When tetragonal Ba4Cr3O10 (I4/mmm) is calculated with PBE+U, the unit cell volume (34 atoms) is 468.5 Å³ and the volume per atom is 13.78 Å³.
When triclinic HgTa2S4 (P1) is calculated with r2SCAN+rVV10, the unit cell volume (Z = 7) is 1029 Å³.
We ran HSE06 on rhombohedral In2Ga4AlP7 (R3m) and found that its unit cell volume (hexagonal axes, Z = 3) is 917.8 Å³.
We ran SevenNet-0 (machine-learned potential) on Nb8Hf (I4/mmm) and found that its unit cell volume (18 atoms) is 335.1 Å³.
When orthorhombic Ag2HgTeBr2 (Cmc21) is calculated with r2SCAN+rVV10, the unit cell volume is 670.3 Å³, the number of atoms in the cell is 24 and the volume per atom is 27.93 Å³.
We ran PBEsol on monoclinic IrHgS4 (P2/m) and found that its unit cell volume (Z = 1) is 113.5 Å³.
When rhombohedral Pb4SnS2Se3 (R-3m) is calculated with r2SCAN+rVV10, the unit cell volume (hexagonal axes) is 822.3 Å³, the number of formula units Z is 3 and the volume per atom is 27.41 Å³.
When gamma-CuTi-type TiAg is calculated with revPBE+D3, the unit cell volume is 64.84 Å³, the number of formula units Z is 2 and the volume per atom is 16.21 Å³.
We ran PBEsol on tetragonal Co2B (dicobalt boride) (I4/mcm) and found that its unit cell volume is 100.8 Å³ and its number of atoms in the cell is 12.
We ran r2SCAN on monoclinic bismuth chromite and found that its unit cell volume is 474.4 Å³, its number of formula units Z is 8 and its volume per atom is 11.86 Å³.
We ran HSE06 on tetragonal Cu2MgI4 (I-42m) and found that its unit cell volume is 472.8 Å³ and its number of formula units Z is 2.
We ran r2SCAN on Zr2FeZn (P4/mmm) and found that its unit cell volume is 70.40 Å³, its number of atoms in the cell is 4 and its volume per atom is 17.60 Å³.